Within r2SCAN, CsTe (Pbam) is found to have a lowest optical phonon frequency at Γ (imaginary shown as negative) of 26.20 cm^-1, an αV/3 (300 K) of 39.44 ppm/°C, a heat-capacity-weighted average of the mode Grüneisen parameters at 300 K of 1.680, a Cp (300 K) of 52.32 J/(mol K) and a S(298.15 K) of 114.74 J/(mol K).

AgPtRu2 (Pmmm, #47) was studied in PET-OMAD-S (machine-learned potential), where its lowest optical phonon frequency at Γ (imaginary shown as negative) equals 108.7 cm^-1, its αV/3 (300 K) equals 10.11 ppm/°C, its heat-capacity-weighted average of the mode Grüneisen parameters at 300 K equals 2.386, its Cp (300 K) equals 97.12 J/(mol K) and its S(298.15 K) equals 138.04 J/(mol K).

Within PBEsol, CuMg2Ni (Fm-3m, #225) is found to have a lowest optical phonon frequency at Γ (imaginary shown as negative) of 114.2 cm^-1, an αV/3 (300 K) of 18.52 ppm/°C, a heat-capacity-weighted average of the mode Grüneisen parameters at 300 K of 1.793, a Cp (300 K) of 95.92 J/(mol K) and a S(298.15 K) of 126.60 J/(mol K).

Within PET-OMAD-S (machine-learned potential), RuTa2W (F-43m, #216) is found to have a lowest optical phonon frequency at Γ (imaginary shown as negative) of 146.4 cm^-1, an αV/3 (300 K) of 6.492 ppm/°C, a heat-capacity-weighted average of the mode Grüneisen parameters at 300 K of 1.937, a Cp (300 K) of 96.44 J/(mol K) and a S(298.15 K) of 138.76 J/(mol K).

Within PBEsol, Ba2CdO6W (I4/m, #87) is found to have a lowest optical phonon frequency at Γ (imaginary shown as negative) of 44.04 cm^-1, a relative permittivity εr (electronic contribution, averaged over directions) of 4.908, an αV/3 (300 K) of 10.79 ppm/°C, a heat-capacity-weighted average of the mode Grüneisen parameters at 300 K of 1.783, a Cp (300 K) of 210.8 J/(mol K) and a S(298.15 K) of 271.2 J/(mol K).

Within PET-OMAD-S (machine-learned potential), GaAl4As5 (I-4m2) is found to have a lowest optical phonon frequency at Γ (imaginary shown as negative) of 62.54 cm^-1, an αV/3 (300 K) of 3.318 ppm/°C, a heat-capacity-weighted average of the mode Grüneisen parameters at 300 K of 0.408, a Cp (300 K) of 224.1 J/(mol K) and a S(298.15 K) of 301.4 J/(mol K).

Within PET-OMAD-S (machine-learned potential), Ge2Si3 (Imma, #74) is found to have a lowest optical phonon frequency at Γ (imaginary shown as negative) of 68.13 cm^-1, an αV/3 (300 K) of 2.555 ppm/°C, a heat-capacity-weighted average of the mode Grüneisen parameters at 300 K of 0.359, a Cp (300 K) of 106.60 J/(mol K) and a S(298.15 K) of 128.95 J/(mol K).

Within PBEsol, AlCuPt2 (Pmmm, #47) is found to have a lowest optical phonon frequency at Γ (imaginary shown as negative) of 88.70 cm^-1, an αV/3 (300 K) of 9.734 ppm/°C, a heat-capacity-weighted average of the mode Grüneisen parameters at 300 K of 2.248, a Cp (300 K) of 95.76 J/(mol K) and a S(298.15 K) of 134.96 J/(mol K).